Simulation summary

PBE+D3(BJ) gives Ti2Re2S7Se (P3m1) a volume of the conventional unit cell (12 atoms) of 213.5 Å³.